SrGaPuO₅ [#15] by r2SCAN shifted to the HSE06 gap -> calculated absorption onset energy minus bandgap 0.19 eV, energy at which direct absorption first reaches 10 per micrometre 3.56 eV, direct optical absorption coefficient α at λ = 589 nm 0.00 per μm, theoretical maximum power conversion efficiency of a 0.5 μm thick solar cell from direct absorption 5.5 %
CsOsTeO₆ [#74] by r2SCAN shifted to the HSE06 gap -> calculated absorption onset energy minus bandgap 0.05 eV, energy at which direct absorption first reaches 10 per micrometre 2.19 eV, direct optical absorption coefficient α at λ = 589 nm 6.4 per μm, theoretical maximum power conversion efficiency of a 0.5 μm thick solar cell from direct absorption 24.1 %
Na₂OsCl₆ [#148] by r2SCAN+rVV10 shifted to the HSE06 gap -> calculated absorption onset energy minus bandgap 0.07 eV, energy at which direct absorption first reaches 10 per micrometre 1.73 eV, direct optical absorption coefficient α at λ = 589 nm 0.30 per μm, theoretical maximum power conversion efficiency of a 0.5 μm thick solar cell from direct absorption 15.7 %
Cs₂Pt₃Po₄ [#69] by r2SCAN+rVV10 shifted to the HSE06 gap -> calculated absorption onset energy minus bandgap 0.12 eV, energy at which direct absorption first reaches 10 per micrometre 1.80 eV, direct optical absorption coefficient α at λ = 589 nm 25 per μm, theoretical maximum power conversion efficiency of a 0.5 μm thick solar cell from direct absorption 28.4 %